schmitterite (UTeO$_5$) was studied in r²SCAN+rVV10, where its minimum uranium–oxygen bond distance d$_{min}$ equals 1.79 Å and its minimum tellurium–oxygen bond distance d$_{min}$ equals 1.91 Å.

GaSiTe$_3$ (C2/m, #12) was studied in r²SCAN+rVV10, where its Ga–Ga nearest-neighbor distance equals 2.46 Å and its minimum silicon–tellurium bond distance d$_{min}$ equals 2.52 Å.

Within r²SCAN+rVV10, CaScBi$_2$ (R$\bar{3}$m, #166) is found to have a minimum scandium–bismuth bond distance d$_{min}$ of 3.00 Å and a minimum calcium–bismuth bond distance d$_{min}$ of 3.22 Å.

Y2Ir2Sn (Immm) was studied in r²SCAN, where its Ir–Ir nearest-neighbor distance equals 2.56 Å, its minimum iridium–tin bond distance d$_{min}$ equals 2.72 Å and its minimum yttrium–iridium bond distance d$_{min}$ equals 2.99 Å.

LaEu$_2$B$_2$N$_4$ (Immm, #71) was studied in r²SCAN, where its minimum boron–nitrogen bond distance d$_{min}$ equals 1.43 Å, its minimum europium–nitrogen bond distance d$_{min}$ equals 2.50 Å and its minimum lanthanum–nitrogen bond distance d$_{min}$ equals 2.71 Å.

CaNiOTe (P2$_1$/m, #11) was studied in r²SCAN, where its minimum nickel–oxygen bond distance d$_{min}$ equals 1.95 Å, its minimum calcium–oxygen bond distance d$_{min}$ equals 2.27 Å and its minimum nickel–tellurium bond distance d$_{min}$ equals 2.55 Å.

CuIn$_2$GeO$_6$ (P1, #1) was studied in r²SCAN+U, where its minimum germanium–oxygen bond distance d$_{min}$ equals 1.84 Å, its minimum copper–oxygen bond distance d$_{min}$ equals 1.95 Å and its minimum indium–oxygen bond distance d$_{min}$ equals 2.08 Å.

Sc2MnRh5B2 (P4/mbm) was studied in r²SCAN, where its minimum rhodium–boron bond distance d$_{min}$ equals 2.17 Å, its minimum manganese–rhodium bond distance d$_{min}$ equals 2.63 Å and its minimum scandium–boron bond distance d$_{min}$ equals 2.63 Å.

Within r²SCAN, Ca$_2$NiRh$_2$ (Immm, #71) is found to have a minimum nickel–rhodium bond distance d$_{min}$ of 2.50 Å and a minimum calcium–rhodium bond distance d$_{min}$ of 2.99 Å.

Within r²SCAN, Co3Sn4 (C2/m) is found to have a Co–Co nearest-neighbor distance of 2.46 Å and a minimum cobalt–tin bond distance d$_{min}$ of 2.50 Å.

LiPdF5 (C2/c) was studied in r²SCAN, where its minimum lithium–fluorine bond distance d$_{min}$ equals 1.84 Å and its minimum palladium–fluorine bond distance d$_{min}$ equals 1.90 Å.

simple cubic Sb was studied in r²SCAN+rVV10, where its Sb–Sb nearest-neighbor distance equals 3.07 Å.

Within r²SCAN+rVV10, C16H16Cl2N4 (P-1) is found to have a minimum hydrogen–nitrogen bond distance d$_{min}$ of 1.02 Å, a minimum carbon–hydrogen bond distance d$_{min}$ of 1.08 Å, a minimum carbon–nitrogen bond distance d$_{min}$ of 1.32 Å, a C–C nearest-neighbor distance of 1.36 Å and a minimum carbon–chlorine bond distance d$_{min}$ of 1.73 Å.

BaLa$_5$Sb$_6$ (C2/m, #12) was studied in r²SCAN+rVV10, where its minimum lanthanum–antimony bond distance d$_{min}$ equals 3.20 Å and its minimum barium–antimony bond distance d$_{min}$ equals 3.41 Å.

Within r²SCAN+rVV10, C$_5$H$_5$CuIN$_3$O$_2$ (P2$_1$/c, #14) is found to have a minimum nitrogen–hydrogen bond distance d$_{min}$ of 1.01 Å, a minimum carbon–hydrogen bond distance d$_{min}$ of 1.08 Å, a minimum oxygen–nitrogen bond distance d$_{min}$ of 1.23 Å, a minimum carbon–nitrogen bond distance d$_{min}$ of 1.33 Å, a C–C nearest-neighbor distance of 1.36 Å and a minimum copper–nitrogen bond distance d$_{min}$ of 2.04 Å.

BaVF$_6$ (C2/m, #12) was studied in r²SCAN+U, where its minimum vanadium–fluorine bond distance d$_{min}$ equals 1.84 Å and its minimum barium–fluorine bond distance d$_{min}$ equals 2.76 Å.